With r²SCAN, we obtain for a randomly substituted solid solution of PtxPd1−xGe (x = 0.5) (Pnma, orthorhombic) a mixing energy of -11.5 meV per atom, a ΔH_mix/[x(1 − x)] of -0.092 eV per shared site, a ρ of 11.39 g/cc and a relative volume of mixing ΔV_mix/V_Vegard of 0.0 %.
With r²SCAN, we obtain for a randomly substituted solid solution of ZrSiS1−xSex (x = 0.25) (P4/nmm, tetragonal) a mixing energy of 7.3 meV per atom, a ΔH_mix/[x(1 − x)] of 0.117 eV per shared site, a ρ of 5.16 g/cc and a relative volume of mixing ΔV_mix/V_Vegard of -0.1 %.
With r²SCAN, we obtain for a randomly substituted solid solution of ScxMg1−xB2 (x = 0.5) (P6/mmm, hexagonal) a mixing energy of 0.5 meV per atom, a ΔH_mix/[x(1 − x)] of 0.006 eV per shared site, a ρ of 3.17 g/cc and a relative volume of mixing ΔV_mix/V_Vegard of 0.2 %.
With r²SCAN, we obtain for a randomly substituted solid solution of MnxCo1−xSn2 (x = 0.25) (I4/mcm, tetragonal) a mixing energy of 7.7 meV per atom, a ΔH_mix/[x(1 − x)] of 0.123 eV per shared site, a ρ of 8.64 g/cc and a relative volume of mixing ΔV_mix/V_Vegard of 0.4 %.
With r²SCAN, we obtain for a randomly substituted solid solution of ScxMo1−xN (x = 0.875) (Fm-3m, cubic) a mixing energy of -58.3 meV per atom, a ΔH_mix/[x(1 − x)] of -1.066 eV per shared site, a net spin magnetization of 0.00 μB per atom, a ρ of 4.87 g/cc and a relative volume of mixing ΔV_mix/V_Vegard of -1.0 %.
Calculations on a randomly substituted solid solution of GaSb1−xAsx (x = 0.622) (F-43m, cubic) with r2SCAN+rVV10 yield a mixing energy of 24.6 meV per atom, a ΔH_mix/[x(1 − x)] of 0.209 eV per shared site, a ρ of 5.47 g/cc and a relative volume of mixing ΔV_mix/V_Vegard of 0.0 %.
With r2SCAN+U, we obtain for a randomly substituted solid solution of LaVxY1−xO3 (x = 0.375) (Pnma, orthorhombic) a mixing energy of 36.6 meV per atom, a ΔH_mix/[x(1 − x)] of 0.782 eV per shared site, a ρ of 6.15 g/cc and a relative volume of mixing ΔV_mix/V_Vegard of 0.6 %.
Calculations on a randomly substituted solid solution of (GaxCo1−x)2O3 (x = 0.875) (C2/m, monoclinic) with r²SCAN yield a mixing energy of 16.3 meV per atom, a ΔH_mix/[x(1 − x)] of 0.373 eV per shared site, a net spin magnetization of 0.00 μB per atom, a ρ of 5.87 g/cc and a relative volume of mixing ΔV_mix/V_Vegard of 0.6 %.
With r2SCAN+U, we obtain for a random alloy of Ti1.5In0.5O3 (R-3c) a mixing energy of 19.3 meV per atom, a ΔH_mix/[x(1 − x)] of 0.257 eV per shared site, a net spin magnetization of 0.00 μB per atom, a ρ of 5.19 g/cc and a relative volume of mixing ΔV_mix/V_Vegard of 0.3 %.
With r²SCAN, we obtain for a random alloy of Pd4S0.5Se0.5 (P-421c) a mixing energy of 2.7 meV per atom, a ΔH_mix/[x(1 − x)] of 0.055 eV per shared site, a ρ of 10.41 g/cc and a relative volume of mixing ΔV_mix/V_Vegard of 0.0 %.
Calculations on a randomly substituted solid solution of ZnSn(As1−xPx)2 (x = 0.375) (I-42d, tetragonal) with r2SCAN+rVV10 yield a mixing energy of 3.6 meV per atom, a ΔH_mix/[x(1 − x)] of 0.031 eV per shared site, a ρ of 5.22 g/cc and a relative volume of mixing ΔV_mix/V_Vegard of -0.1 %.
With r²SCAN, we obtain for a randomly substituted solid solution of BN1−xAsx (x = 0.077) (F-43m, cubic) a mixing energy of 247.2 meV per atom, a ΔH_mix/[x(1 − x)] of 6.962 eV per shared site, a ρ of 3.82 g/cc and a relative volume of mixing ΔV_mix/V_Vegard of 1.1 %.
With r2SCAN+U, we obtain for a randomly substituted solid solution of (FexGa1−x)2O3 (x = 0.125) (R-3c, rhombohedral) a mixing energy of 8.3 meV per atom, a ΔH_mix/[x(1 − x)] of 0.191 eV per shared site, a ρ of 6.29 g/cc and a relative volume of mixing ΔV_mix/V_Vegard of 0.2 %.
Calculations on a randomly substituted solid solution of (FexCr1−x)2O3 (x = 0.25) (R-3c, rhombohedral) with r2SCAN+U yield a mixing energy of 18.2 meV per atom, a ΔH_mix/[x(1 − x)] of 0.242 eV per shared site, a ρ of 5.20 g/cc and a relative volume of mixing ΔV_mix/V_Vegard of 0.2 %.
With r²SCAN, we obtain for a randomly substituted solid solution of BiLaO2Te (I4/mmm, tetragonal) a mixing energy of 7.6 meV per atom, a ΔH_mix/[x(1 − x)] of 0.076 eV per shared site, a ρ of 7.87 g/cc and a relative volume of mixing ΔV_mix/V_Vegard of 0.1 %.
Calculations on a randomly substituted solid solution of As2Te1.5Se1.5 (C2/m, monoclinic) with r2SCAN+rVV10 yield a mixing energy of 9.0 meV per atom, a ΔH_mix/[x(1 − x)] of 0.060 eV per shared site, a ρ of 5.66 g/cc and a relative volume of mixing ΔV_mix/V_Vegard of 1.3 %.
Calculations on a randomly substituted solid solution of AuxPt1−xAl2 (x = 0.762) (Fm-3m, cubic) with r²SCAN yield a mixing energy of -7.0 meV per atom, a ΔH_mix/[x(1 − x)] of -0.115 eV per shared site, a ρ of 7.75 g/cc and a relative volume of mixing ΔV_mix/V_Vegard of 0.2 %.
With r²SCAN, we obtain for a randomly substituted solid solution of GdxBi1−xVO4 (x = 0.25) (I41/amd, tetragonal) a mixing energy of 0.8 meV per atom, a ΔH_mix/[x(1 − x)] of 0.027 eV per shared site, a net spin magnetization of 0.00 μB per atom, a ρ of 6.07 g/cc and a relative volume of mixing ΔV_mix/V_Vegard of 0.0 %.
Calculations on a randomly substituted solid solution of LaYxPd1−xO3 (x = 0.75) (Pnma, orthorhombic) with r²SCAN yield a mixing energy of 23.0 meV per atom, a ΔH_mix/[x(1 − x)] of 0.613 eV per shared site, a net spin magnetization of 0.02 μB per atom, a ρ of 6.32 g/cc and a relative volume of mixing ΔV_mix/V_Vegard of 0.3 %.